Cs2SrCaCl6 [Fm-3m]
functional: HSE06
lowest ω_opt(Γ) (< 0 if imaginary): -37.56 cm⁻¹

YSn3N4 [P63/mmc]
functional: r2SCAN
density: 7.148 g cm⁻³
mean NN distance: 2.335 Å
unit-cell edge length a: 3.284 Å
lattice parameter c: 24.92 Å
average of the 6 shortest interatomic distances from the Sn site: 2.518 Å

AgBi3O2(PO4)2 [P1], interstitial Ag
functional: r2SCAN with HSE06 band edges
number of unpaired spins in charge state +1: 0.00
number of unpaired spins in charge state 0: 1
number of unpaired spins in charge state -1: 0.00

MgV4O4(PO4)4 [P-1]
functional: r2SCAN+U
stiffness matrix element C45: -1.1 GPa
stiffness matrix element C46: -9.7 GPa
stiffness matrix element C56: -4.7 GPa

BaAgGa2 [R-3m]
functional: r2SCAN
real part of the dielectric constant at a wavelength of 633 nm: -2.0
imaginary dielectric function ε_2(633 nm): 8.9

MgV2O6·2H2O(111) surface [C2/m]
functional: r2SCAN+rVV10
specific surface energy: 0.54 J/m²

Hf6Ir7Al16 [Fm-3m]
functional: r2SCAN
electronic density of states N(E_F) with SO coupling: 0.51 per eV per atom
cohesive energy E_c including the spin-orbit interaction: 5.67 eV/atom

BaHgSiSe4 [Ama2]
functional: r2SCAN+rVV10
occupied Se 4p band center relative to the valence band maximum: -2.09 eV

Im-3m Li(110) on P63mc AlN(10-10)
functional: r2SCAN+rVV10 with HSE06 band edges
remark: this method failed a lab check: a barrier's change between two metals on one substrate
electron injection barrier: 2.57 eV
hole injection barrier: 3.08 eV

BaTiRuP2 [I-4m2]
functional: r2SCAN
real part of the dielectric constant at a wavelength of 633 nm: 2.2
imaginary dielectric function ε_2(633 nm): 15

MnNi2Pd2Cu3 [P4mm], (1,1) superlattice
functional: PBEsol
net magnetization: 0.48 Bohr magnetons per atom

Ba2PdPtGe6 [Amm2]
functional: r2SCAN
mean density of states in a window of roughly ±0.2 eV centred on E_F: 0.345 states/eV per atom
Hill shear modulus: 42.62 GPa
Hill-averaged Young's modulus: 108.3 GPa
VRH Poisson's ratio: 0.271
aggregate compressional wave velocity V_P: 4.192 km s⁻¹
v_t (polycrystal): 2.349 km s⁻¹

C13H11Cl2N2Sb [P21/m]
functional: r2SCAN+rVV10
electron density-of-states effective mass: 3.9 m₀
electron effective density of states (Nc) at 300 K: 1.9e+20 cm^-3
splitting between the lowest and second-lowest conduction bands: 0.02 eV
m_h: 7.7 m₀
valence band DOS mass: 8.9 m₀
effective density of states at the valence band edge at 300 K: 6.7e+20 cm^-3

PuHfCl6 [C2/m]
functional: r2SCAN+rVV10
net magnetization: 0.75 Bohr magnetons per atom

PbMnTeO6 [P312]
functional: HSE06
calculated minimum direct band gap: 3.01 eV
calculated electronic band gap E_g with SOC included: 2.47 eV

CuInO(PO4) [Pnma]
functional: r2SCAN
b-axis electron effective mass: 3.4 m₀
electron effective mass along the a axis: 16 m₀
electron effective mass along c: 17 m₀